Simulation summary

r2SCAN meta-GGA predicts that GePN3 (P21) has an elastic stiffness constant C$_{11}$ of 198 GPa, an elastic stiffness constant C$_{12}$ of 26.1 GPa, an elastic stiffness constant C$_{13}$ of 61.0 GPa, an elastic stiffness constant C$_{22}$ of 320 GPa, an elastic stiffness constant C$_{23}$ of 54.8 GPa and an elastic stiffness constant C$_{33}$ of 317 GPa.
DFT (PBEsol) predicts that CuAuSn (I4/mmm) has a min. optical phonon freq. at Γ (imag. as negative) of 39.17 cm-1.
AM05 predicts that Mg4Zn4S7Se (P3m1) has an electron effective mass m* of 0.20 mₑ.
r2SCAN meta-GGA predicts that a Zn$_\text{Si}$ center (6-fold site) in benitoite-type BaSi$_4$O$_9$ (sublattice concentration 1/8) has a substitution energy of 8.58 eV.
r2SCAN meta-GGA predicts that Dy$_2$O$_2$(SO$_4$) (dysprosium oxysulfate) (C2/c) (at a temperature of 600 K) has an a-axis κ$_{ph}$ within one 100 nm crystallite of 1.3 W/(m K), a b-axis lattice thermal conductivity of a single 100 nm grain of 2.6 W/(m K) and an intragrain lattice thermal conductivity along c for a grain size of 100 nm of 2.4 W/(m K).
r2SCAN meta-GGA gives CaCuN (Cmcm) an electric field gradient (EFG) V$_{zz}$ at calcium nuclei of -6.53 ×10²¹ V/m², a η of the EFG at Ca of 0.29, an absolute value of eQV_zz/h at the calcium nucleus of 6.44 MHz, a highest pure quadrupole resonance frequency of calcium of 1.37 MHz, an electric field gradient (EFG) V$_{zz}$ at copper nuclei of -10.8 ×10²¹ V/m² and a η of the EFG at Cu of 0.09.
r2SCAN meta-GGA gives TaW$_4$Mo$_3$ (Pmmm) an interband part of Im ε(ω) at a photon energy of 0.5 eV of 36, an interband part of Im ε(ω) at a photon energy of 0.75 eV of 29, an interband part of Im ε(ω) at a photon energy of 1 eV of 29, an interband part of Im ε(ω) at a photon energy of 1.25 eV of 31, an interband part of Im ε(ω) at a photon energy of 1.5 eV of 31 and an interband part of Im ε(ω) at a photon energy of 2 eV of 26.
r2SCAN+rVV10 predicts that CaPb$_3$Te$_4$ (Pm$\bar{3}$m) has a D$_{calc}$ of 7.18 g/cm³, a decomposition energy ΔE$_d$ (compound minus competing phases) of 6 meV per atom and a cohesive energy of the solid of 3.52 eV/atom.
r2SCAN+rVV10 with HSE06 band edges gives tetragonal PbTiO$_3$(100) with a cubic MgS(100) overlayer a valence band step from PbTiO$_3$ to MgS of 0.67 eV and a conduction band step from PbTiO$_3$ to MgS of 1.65 eV.
PET-OMat-S (machine-learned potential) gives Sc3NiAu2 (P4/mmm) (remark: without LO-TO splitting) a highest-frequency Γ mode without LO–TO splitting of 245 cm-1.
r2SCAN+SOC predicts that BaRh$_3$Ga$_2$ (P6/mmm) has a ΔE$_f$ of -0.67 eV/atom.
r2SCAN+rVV10 gives GdNHBr (P6$_3$mc) a vibrational contribution to the free energy at 50 K of 101 meV per atom, a vibrational contribution to the free energy at 100 K of 97 meV per atom, a vibrational contribution to the free energy at 200 K of 82 meV per atom, a vibrational contribution to the free energy at 298 K of 60 meV per atom, a vibrational contribution to the free energy at 600 K of -45 meV per atom and a vibrational contribution to the free energy at 1000 K of -236 meV per atom.
r2SCAN meta-GGA gives Mg(HSeO$_3$)$_2$ (magnesium hydrogen selenite) (P2$_1$/c) a constant-volume specific heat capacity at 298 K of 0.627 J/(g K).
HSE06+SOC predicts that CaMg$_2$Bi$_2$ (P$\bar{3}$m1) has an intrinsic conductivity per unit relaxation time (σ/τ) at T = 300 K of 5.1e-05 ×10¹⁸ per Ω m s, an intrinsic conductivity per unit relaxation time (σ/τ) at T = 600 K of 0.029 ×10¹⁸ per Ω m s and an intrinsic conductivity per unit relaxation time (σ/τ) at T = 900 K of 0.32 ×10¹⁸ per Ω m s.
r2SCAN+U+rVV10 shifted to the HSE06 gap gives SrFe$_2$Cl$_8$ (C2/c) a n(589 nm) nearly ⊥ bc of 1.79, a principal refractive index at 589 nm (axis inclined 10° to c) of 1.86 and a n (E ∥ b, λ = 589 nm) of 1.93.
r2SCAN meta-GGA predicts that Y$_2$MnPt$_4$Ga$_3$ (P$\bar{4}$m2) has an electronic DOS at the Fermi energy of 0.49 per eV per atom.